Simulation summary

CGeSiSn (P3m1, trigonal) was studied in MACE-MPA-0 (machine-learned potential), where its unit-cell volume equals 74.79 Å³ and its number of atoms in the cell equals 4.
Within PET-OMat-S (machine-learned potential), AgCo2Hf (P4/mmm, tetragonal) is found to have a unit-cell volume of 57.43 Å³ and a number of formula units Z of 1.
Within HSE06, YZn5 (F-43m) is found to have a unit cell volume of 425.4 Å³ and a number of atoms in the cell of 24.
Ba3Cl2In2O5 (I4/mmm, tetragonal) was studied in r2SCAN, where its conventional cell volume equals 454.8 Å³, its number of atoms in the cell equals 24 and its volume per atom equals 18.95 Å³.